Calculated properties

Calculations on Mg$_{3}$Au$_{2}$Hg (P4/mmm) with DFT-r2SCAN yield a cell volume V of 110.9 Å³, a number of formula units Z of 1 and a volume per atom of 18.48 Å³.
With PBE+U, we obtain for Cs$_{2}$RbMn$_{2}$F$_{7}$ (I4/mmm) a volume of the unit cell of 447.8 Å³ and a number of atoms in the cell of 24.
With rVV10, we obtain for AsF$_{4}$ (P1) a unit cell volume (Z = 2) of 143.3 Å³.
Calculations on In2VAsO8 (I-4) with AM05 yield a unit cell volume (Z = 2) of 263.5 Å³.
With r2SCAN+rVV10, we obtain for Co$_{2}$Nb$_{4}$MoSe$_{12}$ (C2/m) a unit cell volume of 814.7 Å³, a number of atoms in the cell of 38 and a volume per atom of 21.44 Å³.
Calculations on Ni21Si2B6 (Fm-3m) with DFT-r2SCAN yield a unit cell volume (116 atoms) of 1099 Å³.
With DFT-r2SCAN, we obtain for NaRuB2O6 (P21) a volume of the conventional unit cell (Z = 2) of 230.8 Å³.
Calculations on Mg3Zn2O5 (R-3m) with DFT (LDA) yield a volume of the conventional unit cell (hexagonal axes) of 276.5 Å³ and a number of formula units Z of 3.
Calculations on Pd$_{3}$Zn$_{2}$O$_{8}$ (C2/m) with r2SCAN+rVV10 yield a unit cell volume (26 atoms) of 288.7 Å³ and a volume per atom of 11.11 Å³.
With DFT-PBEsol, we obtain for MgCd2STe2 (Cm) a cell volume V (12 atoms) of 362.9 Å³.
With r2SCAN+U, we obtain for NiTeO$_{3}$ (Pnma) a unit-cell volume (Z = 4) of 234.8 Å³.
With DFT-r2SCAN, we obtain for BaSrCa$_{2}$Pt (P4/mmm) a cell volume V (5 atoms) of 207.1 Å³.
Calculations on LiPbNdIrO$_{6}$ (P2$_{1}$) with DFT-r2SCAN yield a unit cell volume (20 atoms) of 246.4 Å³.
With DFT-r2SCAN, we obtain for Pt$_{2}$ZrO$_{4}$ (I4$_{1}$/a) a cell volume (28 atoms) of 318.1 Å³.
Calculations on SnPb$_{3}$O$_{4}$ (I4mm) with PBE+D3(BJ) yield a volume of the conventional unit cell (Z = 2) of 313.3 Å³.
With DFT (LDA), we obtain for LiZnN (F-43m) a volume of the conventional unit cell of 110.2 Å³ and a number of formula units Z of 4.
With DFT-r2SCAN, we obtain for IrCo$_{3}$Ru (R3m) (remark: doubtful) a unit cell volume (hexagonal axes, Z = 3) of 188.5 Å³.
With DFT-r2SCAN, we obtain for Sc$_{2}$Ir (I4/mcm) a unit-cell volume (12 atoms) of 241.0 Å³.
With DFT-PBE, we obtain for ZrSi2Ge3 (I-4m2) a unit cell volume (12 atoms) of 292.4 Å³.
Calculations on Pt$_{4}$InGa$_{3}$Ge$_{4}$ (P$\bar{4}$3m) with DFT-PBEsol yield a unit cell volume of 218.0 Å³ and a number of formula units Z of 1.
Calculations on ErAu$_{2}$ (I4/mmm) with optB86b-vdW yield a unit-cell volume of 120.8 Å³ and a number of atoms in the cell of 6.
Calculations on cubic double perovskite Ba$_{2}$TmTaO$_{6}$ with DFT-PBE yield a unit-cell volume (40 atoms) of 604.4 Å³.
With r2SCAN+D3(BJ), we obtain for NbWSe$_{4}$ (C2/m) a cell volume (Z = 4) of 509.8 Å³.
With MACE-MPA-0 (machine-learned potential), we obtain for BaSc$_{2}$ZrO$_{6}$ (R32) a volume of the conventional unit cell (hexagonal axes) of 407.2 Å³, a number of formula units Z of 3 and a volume per atom of 13.57 Å³.